Computed values

At the DFT-r2SCAN level, NiRuAl2 (space group Fm-3m) shows an average QTAIM charge of Ni of -1.21 e, an average QTAIM charge of Ru of -2.83 e and an average QTAIM charge of Al of 2.02 e.
According to r²SCAN+D3(BJ), a 2D form of Mo2S2SeTe (space group C2/m) (1 monolayer) has a cleavage energy E_cl of 0.43 J m-2.
At the DFT-r2SCAN level, MgTaN2 (space group I41/amd) shows a bulk modulus B_0 of 263 GPa.
At the DFT-r2SCAN level, Ho3Pt2Ga9 (space group Immm) shows a d_NN(Ga–Ga) of 2.48 Å, a shortest Pt–Ga bond length of 2.53 Å and a shortest Ho–Ga bond length of 3.00 Å.
At the DFT-PBEsol level, CaZrN2 (space group R-3m) (12 GPa) shows a volume per atom of 12.2 Å³/atom.
According to DFT-PBEsol, RhAl3 (space group Pmmn) has a v_t (polycrystal) of 3.588 km s⁻¹ and a θ_D from elastic constants of 491.6 K.
According to r²SCAN+U, ZnCo2MnO4 (space group Pm) has a ρ of 5.12 g/cm³ and a ΔE vs. competing phases of 16 meV/atom.
At the r²SCAN+U level, MnSn2O6 (space group P42/mnm) (300 K) shows a wavenumber below which modes carry 50% of the heat in a polycrystal with 100 nm grains of 118 cm^-1 and a wavenumber below which modes carry 90% of the heat in a polycrystal with 100 nm grains of 258 cm^-1.
According to r²SCAN+SOC, a neutral Zr-site vacancy (V_Zr) in ScZrSi (space group P4/nmm) (24 atoms per supercell) has an average DOS within approximately ±0.4 eV of the Fermi level of 0.801 states/eV per atom.
According to r²SCAN+rVV10, RbCuBr2F (space group P21/m) has a DOS effective mass m_d* of the conduction band of 7.0 mₑ, an effective density of states at the conduction band edge at 300 K of 4.6e+20 cm⁻³, an energy of the next same-spin conduction band above the lowest conduction band of 0.00 eV, a m_h* of 3.0 mₑ, a hole density-of-states effective mass of 4.8 mₑ and an effective density of states for holes at T = 300 K of 2.7e+20 cm⁻³.
At the DFT-r2SCAN level, LiYb2OsO6 (space group P21/c) shows an average QTAIM charge of Li of 0.90 e, an average QTAIM charge of Yb of 2.11 e, an average QTAIM charge of Os of 2.32 e and an average QTAIM charge of O of -1.24 e.
According to PBEsol+D3(BJ), a sheet of GaAlSeS (two layers, parallel, Se over Se) (remark: doubtful) has an electron affinity (EA) of 3.71 eV.
At the DFT-PBEsol level, VCu3 (space group P63/mmc) (remark: not the ground state) shows an average DOS within approximately ±0.2 eV of the Fermi level of 0.875 states/eV per atom, an electron spin polarization in an energy window around E_F of 1.14 %, a maximum atom-resolved spin moment of 1.206 μB and a relative energy E_rel (reference: P4/mmm structure) of 145.5 meV/atom.
At the DFT-r2SCAN level, RbLiSO4 (space group P21/c) shows a hull distance of 0.0 meV/atom, an energy of cohesion of 4.43 eV per atom and a ρ of 2.98 g/cm³.
According to r²SCAN+U+rVV10, MnSO3·3H2O (space group P212121) has a DOS effective mass m_d* of the conduction band of 2.0 mₑ, an effective density of states at the conduction band edge at 300 K of 7.2e+19 cm⁻³, an energy of the next same-spin conduction band above the lowest conduction band of 0.08 eV, a m_h* of 39 mₑ, a hole density-of-states effective mass of 11 mₑ and an effective density of states for holes at T = 300 K of 9.7e+20 cm⁻³.
According to r²SCAN+SOC, electrons in SrSn(PO4)2 (space group C2/c) has a thermoelectric power (TEP) at 300 K with doping of 1e+18 per cubic centimetre of -440 uV/K, a thermoelectric power (TEP) at 300 K with doping of 1e+19 per cubic centimetre of -247 uV/K, a thermoelectric power (TEP) at 300 K with doping of 1e+20 per cubic centimetre of -90 uV/K and a thermoelectric power (TEP) at 300 K with doping of 1e+21 per cubic centimetre of -22 uV/K.
According to DFT-HSE06, Ba6AsS2Br3 (space group C2/m) has a calculated band gap E_g of 0.00 eV.
At the r²SCAN+rVV10 level, fcc Co(110) grown on ZrSi2(010) shows an interfacial work of separation of 4.71 J m-2, a shortest film–substrate distance of 2.17 Å and a ΔΦ (film relative to the substrate) of -0.89 eV.
At the DFT-r2SCAN level, CaBiRuO6 (space group P-31c) shows an rms vibrational amplitude of calcium along a single axis at T = 298 K of 0.087 Å, an rms vibrational amplitude of bismuth along a single axis at T = 298 K of 0.076 Å, an rms vibrational amplitude of ruthenium along a single axis at T = 298 K of 0.071 Å and an rms vibrational amplitude of oxygen along a single axis at T = 298 K of 0.091 Å.
According to DFT-r2SCAN, a-Y0.8Al0.2O1.5 in contact with GaN (remark: a learned potential made the glass) has a gate dielectric density of 4.629 g/cm³ and an insulator ε_∞ of 3.567.
At the DFT-r2SCAN level, Na3Mg2Hf2O6N (space group C2/m) shows a net magnetization of 0.00 μB/atom.
At the DFT-r2SCAN level, Ir4Si5 (space group P21/m) (300 K) shows a third-order anharmonic force in classically sampled thermal configurations as a percent of the harmonic force of 14, a percent of heat-carrying phonon scattering due to four-phonon processes of 5 and a coherence contribution to lattice thermal conductivity in percent of 3.
According to DFT-r2SCAN, HgVAsO6 (space group P312) has a V-site V_zz of 2.22 ×10²¹ V/m², an asymmetry parameter of the electric field gradient at V of 0.00, a modulus of the vanadium nuclear quadrupole coupling e²Qq/h of 2.79 MHz, a highest nuclear quadrupole resonance frequency of vanadium of 0.598 MHz and an asymmetry parameter of the electric field gradient at As of 0.00.
According to DFT-HSE06, the monoclinic As2Se3 (021) surface (space group P21/c) (a half-occupied layer of Se termination above 2 As (out of As3Se2), Se (out of AsSe), AsSe (out of As2Se), Se, Se, As, a half-occupied layer of Se and 2 Se, from the bulk band edges) has a surface ionisation energy of 5.57 eV.
According to DFT-r2SCAN, MgIrAuZn (space group Pmmm) has a shortest Ir–Zn bond length of 2.70 Å and a shortest Mg–Au bond length of 2.70 Å.
According to DFT-HSE06, TlGaSiO4 (space group P63) has a calculated minimum direct band gap of 5.39 eV, a calculated band gap including spin-orbit coupling of 5.17 eV and a calculated minimum direct band gap with spin-orbit coupling of 5.19 eV.
At the DFT-HSE06 level, Mg3Al14O24 (space group Cm) shows a calculated band gap E_g of 6.44 eV.
At the r²SCAN+rVV10 level, LaYBi (space group I4/mmm) shows a small-sphere absorption in water over the 400–700 nm range of 17 μm²/μm³ and a small-sphere absorption in water over the 700–1350 nm range of 6.9 μm²/μm³.
At the r²SCAN+rVV10 with HSE06 band edges level, a LiO(10-10)/PbS(100) heterostructure shows a hole barrier from the film into the substrate of -0.76 eV.
At the DFT-r2SCAN level, Ti6Ge2As (space group P-62m) shows an unscreened plasma frequency of 2.22 eV, a square root of the mean-square Fermi velocity of 2.98 ×10⁵ m/s, a λ × ρ_0 of 30.9 ×10⁻¹⁶ Ω m², an ω_p,min of 1.60 eV, a ħω_p (max) of 3.10 eV and a ρ_0λ along the best axis of 15.8 ×10⁻¹⁶ Ω m².
According to TM, a sheet of HfZrTaS6 (space group P312) (1 layer) has an E_vac − E_F of 5.23 eV.
At the r²SCAN+rVV10 level, Co as a dilute alloying solute in CaAuBi (space group F-43m) (remark: it replaces Au; with a chemical potential of -0.51 eV for the replaced atom) shows a ΔH_sol (elemental solute reference) of 1.19 eV.